Simulation summary

Task: estimate the r²SCAN+rVV10 result for HfS₂ [Pa-3].
Answer: unit cell volume 245.4 Å³ and number of formula units Z 4